Calculated properties

crystal & symmetry & system & theory & remark & result & measured \\
\hline
PdF2-type CoF₂ & - & - & r2SCAN+U & - & convex hull distance ΔE_hull 25 meV/atom; calculated density 4.99 g/cm3 & CoF2 (tetragonal, P42/mnm): density 4.46 g/cm³ \\
Cu3AsSe4 & Pmn21 & - & r2SCAN & - & incompressibility 68 GPa & - \\
hexagonal C₂InSSc₄ & No. 187 & - & r2SCAN & - & average interband contribution to Im(ε) in the 800–2500 nm range 12 & - \\
junction between PbZr₀.₂₅Ti₀.₇₅O₃ and PbSnO₃ (substrate: KTaO₃(001)) & - & - & a dielectric-dependent hybrid+SOC & - & barrier height for holes going from PbZr₀.₂₅Ti₀.₇₅O₃ to PbSnO₃ 0.474 eV; computed energy gap of PbZr₀.₂₅Ti₀.₇₅O₃ 2.48 eV; computed energy gap of PbSnO₃ 3.18 eV & - \\
monoclinic Au₄SiTl₂ & No. 12 & - & r2SCAN & - & E_f -0.1 eV/atom & - \\
SmAg4Cd & F-43m & - & r2SCAN & - & atomic volume 20 Å³/atom & - \\
CaIn2O4 & Fd-3m & electrons & HSE06+SOC & - & Seebeck coefficient α for a doping density of 1e+18/cm³ at 600 K -437 μV K⁻¹; Seebeck coefficient α for a doping density of 1e+19/cm³ at 600 K -244 μV K⁻¹; Seebeck coefficient α for a doping density of 1e+20/cm³ at 600 K -87 μV K⁻¹ & - \\
tetragonal CuLaNiSn₂ & No. 129 & - & r2SCAN & - & ρ × λ (worst axis) 22.6 ×10⁻¹⁶ Ω m² & - \\
orthorhombic TiVW₂ & No. 65 & - & HSE06 & - & E_f 0.0 eV/atom & - \\
PbSb2O6-type CaSb2O6 & P-31m & - & r2SCAN & - & 5s-projected electron count per Sb site in the occupied bands 0.7; centre of gravity of the occupied Sb 5s states with respect to the top of the valence band -7.39 eV; 5p-projected electron count per Sb site in the occupied bands 1.1; centre of gravity of the occupied Sb 5p states with respect to the top of the valence band -4.00 eV; 2p-projected electron count per O site in the occupied bands 5.1; centre of gravity of the occupied O 2p states with respect to the top of the valence band -1.88 eV & - \\
monoclinic As₂BiS₃Sc₆ & No. 12 & - & r2SCAN & - & Fermi-level DOS projected onto Sc 3d orbitals (per eV per Sc atom) 0.66; Fermi-level DOS projected onto Bi 6s orbitals (per eV per Bi atom) 0.004; Fermi-level DOS projected onto Bi 6p orbitals (per eV per Bi atom) 0.16; Fermi-level DOS projected onto As 4s orbitals (per eV per As atom) 0.003; Fermi-level DOS projected onto As 4p orbitals (per eV per As atom) 0.063; Fermi-level DOS projected onto S 3p orbitals (per eV per S atom) 0.050 & - \\
cubic Ag₃NaSe₄Zr & No. 215 & (111) plane strained biaxially by +2% & r2SCAN & - & atomic volume 28 Å³/atom & - \\
tetragonal CuGa₂Li₄Zn & No. 115 & - & r2SCAN & - & electric field gradient (EFG) Vzz at copper nuclei 0.05 ×10²¹ V/m²; Cu quadrupolar asymmetry parameter ηQ 0.00; magnitude of the Cu quadrupole coupling constant 0.290 MHz; frequency of the uppermost Cu NQR line 0.145 MHz; electric field gradient (EFG) Vzz at zinc nuclei -0.17 ×10²¹ V/m²; Zn quadrupolar asymmetry parameter ηQ 0.00 & - \\
tetragonal AgGe₂SrZn & No. 119 & - & r2SCAN & - & density of electronic states at εF 0.21 per eV per atom & - \\
Na3Ca2PaO6 & C2/m & - & r2SCAN & - & ⟨V_Bader⟩(Na) 8.6 Å³; ⟨V_Bader⟩(Ca) 11.7 Å³; ⟨V_Bader⟩(Pa) 15.8 Å³; ⟨V_Bader⟩(O) 17.1 Å³ & - \\
tetragonal AgCu₂I₄ & No. 111 & - & optPBE-vdW & doubtful: it includes the strain energy of another functional's geometry & E_f -0.4 eV/atom & - \\
cubic Na₁₅Sn₄ & No. 220 & - & r2SCAN & - & density of electronic states at εF 0.57 per eV per atom & - \\
Rh(001)/LaAlO₃(101̄0) (rhombohedral perovskite type) stack & - & - & r2SCAN+rVV10 & - & interfacial distance 1.51 Å & - \\
monoclinic PdSe₄Sn & No. 10 & - & r2SCAN+rVV10 & - & elastic tensor component C44 45.1 GPa; elastic tensor component C55 17.5 GPa; elastic tensor component C66 8.7 GPa; elastic tensor component C15 1.5 GPa; elastic tensor component C25 -9.4 GPa; elastic tensor component C35 8.7 GPa & - \\
monoclinic MnS₅SeTi₂ & No. 8 & - & PBEsol+DMFT & - & long-time d-shell moment in the paramagnet (maximum over sites) 2.985 Bohr magnetons; highest instantaneous on-site magnetic moment of the d electrons 3.244 Bohr magnetons & - \\
orthorhombic Cu₂GeSTe₂ & No. 44 & - & PBEsol & - & atomic volume 23 Å³/atom & - \\
cubic CmO₂ & No. 225 & - & HSE06 & - & computed band gap in one spin channel 5.69 eV & - \\
hexagonal Ru₃W & No. 194 & - & r2SCAN+SOC & - & N(E) within ~0.2 eV of EF 1.036 states/eV per atom & - \\
orthorhombic Cu₂La₂Sn & No. 65 & - & r2SCAN & - & incompressibility 64 GPa & - \\
Ni9CuAl2 & P4/mmm & - & r2SCAN & - & real dielectric function ε1(633 nm) -9.7; ε2 at 633 nm 21 & - \\
orthorhombic F₂Ga₂O₄Si & No. 62 & for T = 600 K & r2SCAN & - & heat-carrier mean free path (median) 42 nm; thermal-conductivity-weighted median phonon group velocity 4.0 km/s; median relaxation time of heat-carrying phonons 9.3 ps & - \\
trigonal F₆GaLiRa & No. 149 & - & r2SCAN & - & mean Bader charge on lithium atoms 0.92 e; mean Bader charge on radium atoms 1.81 e; mean Bader charge on gallium atoms 2.19 e; mean Bader charge on fluorine atoms -0.82 e & - \\
orthorhombic HgMgSe₃Zn & No. 44 & - & HSE06 & - & E_f -0.8 eV/atom & - \\
BaNiSi & Cmce & - & r2SCAN & - & imaginary part of the dielectric constant due to interband transitions at 3 eV 6.5; imaginary part of the dielectric constant due to interband transitions at 5 eV 6.4 & - \\
rhombohedral La₂O₆SiZn & No. 148 & - & MACE-MPA-0 (machine-learned potential) & - & lowest q = 0 optical phonon frequency ν_opt (minus sign if imaginary) 53.53 1/cm & - \\
orthorhombic RbS₃YZn & No. 63 & - & r2SCAN+rVV10 & - & modulus of elasticity in shear 20 GPa; modulus of elasticity in tension 50 GPa & - \\
amorphous Y3Al5O12 & - & - & r2SCAN+rVV10 & a learned potential made the glass & high-frequency dielectric constant 3.19; relative permittivity εr (static) 11.1 & - \\